Simulation summary

When Pd3Ni2AgIn2 (R3m) is calculated with HISS, the calculated band gap is 0.00 eV.